Simulation summary

Task: estimate the r2SCAN+U result for Zn₂NiO₄ (Imma, orthorhombic).
Answer: spin polarization at the Fermi level 88 %

Q: What does r2SCAN meta-GGA give for MoZn₆ (Fm3̄m, cubic)?
A: The spin polarization at the Fermi level is -72 %.

Q: What does r2SCAN+rVV10 give for CoVSe₂ (P4̄m2, tetragonal)?
A: The spin polarization at the Fermi level is -100 %.